HISS run on V₂W₂CN₃ (space group Cmmm, orthorhombic), with the lattice vectors of Ti₂V₂CN₃ finished: DOS near EF (about ±0.2 eV) = 0.442 states/eV per atom